DFT results

At the r²SCAN, quasi-harmonic to first order, at constant pressure, with the electrons' part, if any level, Magnéli phase V5O9 (P-1) shows a constant-pressure heat capacity Cp at 300 K computed with the r2SCAN functional of 276 J/(mol K).
According to r²SCAN, quasi-harmonic to first order, at constant pressure, with the electrons' part, if any, tetragonal Al2TeO6 (P42/mnm) has a constant-pressure heat capacity Cp at 300 K computed with the r2SCAN functional of 149.4 J/(mol K).
At the r²SCAN, quasi-harmonic to first order, at constant pressure, with the electrons' part, if any level, orthorhombic ScAlGe (Cmcm) shows a constant-pressure heat capacity Cp at 300 K computed with the r2SCAN functional of 70.8 J/(mol K).
According to r²SCAN, quasi-harmonic to first order, at constant pressure, with the electrons' part, if any, triclinic LuMoO4 (P-1) has a constant-pressure heat capacity Cp at 300 K computed with the r2SCAN functional of 113.4 J/(mol K).